DFT results

- Pd₂GeSi (space group Pmc2₁, #26): GGA-PBEsol elastic Debye temperature 363.5 K
- K₄Na₂AsBi (space group P6̄m2, #187): r2SCAN meta-GGA elastic Debye temperature 191.1 K
- Cs₃RbTe₂ (space group P4̄m2, #115): vdW-DF3-opt1 elastic Debye temperature 91.61 K